Formula & Symmetry & Functional & Unit cell volume [Å³] & Number of atoms in the cell \\
\hline
NiGe & P63/mmc & r²SCAN & 55.04 & 4 \\